First-principles data

According to DFT-r2SCAN, Sc6Co5Pd (No. 65) has a product of resistivity and electron mean free path along the least favourable axis of 16.3 ×10⁻¹⁶ Ω m² and a degree of spin polarization of the current of 62 %.

According to DFT-r2SCAN, La3MgIr2 (No. 72) has a product of resistivity and electron mean free path along the least favourable axis of 38.6 ×10⁻¹⁶ Ω m².

According to DFT-r2SCAN, Mn2As3 (C2/m) has a product of resistivity and electron mean free path along the least favourable axis of 32.9 ×10⁻¹⁶ Ω m² and a degree of spin polarization of the current of 60 %.

According to DFT-r2SCAN, Au2Zn2Al (No. 36) has a product of resistivity and electron mean free path along the least favourable axis of 28.2 ×10⁻¹⁶ Ω m².

According to DFT-r2SCAN, Sr5AuZn4 (No. 123) has a product of resistivity and electron mean free path along the least favourable axis of 19.7 ×10⁻¹⁶ Ω m².

At the DFT-r2SCAN level, LaMgCu2 (No. 166) shows a product of resistivity and electron mean free path along the least favourable axis of 25.0 ×10⁻¹⁶ Ω m².

At the DFT-r2SCAN level, YNiAuSi2 (No. 119) shows a product of resistivity and electron mean free path along the least favourable axis of 15.9 ×10⁻¹⁶ Ω m².

According to DFT-r2SCAN, Zr2Co2Zn (No. 71) has a product of resistivity and electron mean free path along the least favourable axis of 27.9 ×10⁻¹⁶ Ω m².

According to r2SCAN+U, Nb9WO25 (No. 5) has a product of resistivity and electron mean free path along the least favourable axis of 348 ×10⁻¹⁶ Ω m² and a degree of spin polarization of the current of 28 %.

At the DFT-r2SCAN level, Sr2Au3Al (No. 25) shows a product of resistivity and electron mean free path along the least favourable axis of 21.0 ×10⁻¹⁶ Ω m².

According to DFT-r2SCAN, Cu15Al4Sn (P4/mmm) has a product of resistivity and electron mean free path along the least favourable axis of 10.6 ×10⁻¹⁶ Ω m².

According to DFT-r2SCAN, YZn9In2 (R-3m) has a product of resistivity and electron mean free path along the least favourable axis of 20.6 ×10⁻¹⁶ Ω m².